Computed values

Formula; Space group; Case; Method; Result
Zr₂₀Ru₄Sb₈F; Cm; spin-paired calculation; DFT (r2SCAN); volume per atom 21.3 Å^3/atom
Ba₂Pd₂Al₃; C2/m; -; DFT (r2SCAN); "Ba 5d contribution to N(EF) in states per eV per Ba atom 0.67; Pd 4d contribution to N(EF) in states per eV per Pd atom 0.21; Al 3p contribution to N(EF) in states per eV per Al atom 0.56"
DyPS₄; I4₁/acd; -; DFT (r2SCAN); "phonon contribution to the Helmholtz free energy (T = 50 K) 46 meV per atom; phonon contribution to the Helmholtz free energy (T = 100 K) 43 meV per atom; phonon contribution to the Helmholtz free energy (T = 200 K) 27 meV per atom; phonon contribution to the Helmholtz free energy (T = 298 K) 2 meV per atom; phonon contribution to the Helmholtz free energy (T = 600 K) -114 meV per atom; phonon contribution to the Helmholtz free energy (T = 1000 K) -326 meV per atom"
Ag₂ZnIn₂S₅; Cm; -; DFT (r2SCAN); volume per atom 23.5 Å^3/atom
Ca(PF₆)₂; P-4m2; -; r2SCAN+rVV10 shifted to the HSE06 gap; "static index of refraction (electronic only) 1.37; ε_inf 1.89; refractive index at 589 nm 1.38; double refraction at long wavelengths 0.002; 589 nm birefringence 0.002; reciprocal dispersive power 140"
Ga₂SnBi₂; P4/mbm; -; r2SCAN+rVV10; volume per atom 26.7 Å^3/atom
DyPtSn; P-62m; -; DFT (r2SCAN); "Dy 5d contribution to N(EF) in states per eV per Dy atom 0.35; Pt 5d contribution to N(EF) in states per eV per Pt atom 0.14; Sn 5s contribution to N(EF) in states per eV per Sn atom 0.026; Sn 5p contribution to N(EF) in states per eV per Sn atom 0.17"
Li₂CN₂(101) with a SrSn(010) overlayer; -; -; r2SCAN+rVV10; "minimum atom–atom distance between film and substrate 2.75 Å; interfacial dipole shift 1.35 eV"
BaTb2S4; Pnma; Ba vacancy, in the growth that favours it most; r2SCAN+rVV10 with HSE06 band edges; "charge-state +2 formation energy (EF at the VB maximum) 1.70 eV; charge-state +1 formation energy (EF at the VB maximum) 2.88 eV; charge-state 0 formation energy (EF at the VB maximum) 2.40 eV; charge-state -2 formation energy (EF at the VB maximum) 3.60 eV"
BaSr₂CaO₄; Cmmm; -; DFT (PBEsol); electron effective mass 0.53 m₀
Li31Zr16N31; Cm; -; hybrid DFT (HSE06); "calculated smallest direct band-gap energy Eg,dir 1.37 eV; bandgap calculated with spin–orbit coupling (SOC) 1.30 eV"
CaBi2O6; P-31m; +1% biaxial strain in the (0001) plane, other dimensions held; DFT (r2SCAN); lowest optical-branch frequency at the BZ center (negative for an imaginary mode) 76.27 cm-1
RbK₂Au₃As₂; R-3m; -; r2SCAN+rVV10; "E_above_hull 0.0 meV per atom; atomization energy per atom 3.09 eV atom⁻¹; crystallographic density Dx 6.89 g cm⁻³; ΔHf (incl. SOC) -0.550 eV atom⁻¹"
Cd₂SnSiP₄(001); I-4; outermost layer half a plane of P, subsurface CdSi, from the bulk band edges; hybrid DFT (HSE06); E_vac − E_VBM 6.07 eV
YScGe2O7; C2; -; mBEEF; electron effective mass 0.52 m₀
Ti2Zn5Si; Pbam; -; DFT (r2SCAN); "real part ε1 of the complex permittivity for 633 nm light 4.3; imaginary part of the dielectric function at 633 nm 20"